DFT results

crystal	symmetry	theory	result
Rb2NaAlP2	Ibam	r2SCAN+rVV10	electron DOS mass mde 0.23 m₀; effective density of states in the conduction band at 300 K 2.8e+18 cm^-3; ΔE to next CB 0.29 eV; hole effective mass 2.1 m₀; hole density-of-states effective mass 4.2 m₀; effective DOS Nv (T = 300 K) 2.2e+20 cm^-3
InAlNSb	P3m1	SevenNet-0 (machine-learned potential)	ΔEf -0.1 eV per atom
CaCuIn4	Cmcm	r2SCAN	computed bandgap 0.0 eV
K(NH3)2NH2	C2221	r2SCAN+rVV10	elastic tensor component C11 22.0 GPa; elastic tensor component C12 12.1 GPa; elastic tensor component C13 11.4 GPa; elastic tensor component C22 35.7 GPa; elastic tensor component C23 10.0 GPa; elastic tensor component C33 33.6 GPa